Calculated properties

K3Nb3O6(BO3)2 in P31m by at 0 K, r2SCAN → largest component of the clamped Pockels tensor 35.79 pm/V, maximum clamped n³r/ε (ε along the applied field) 14.50 pm/V, maximum clamped electro-optic figure of merit n³r 288.1 pm/V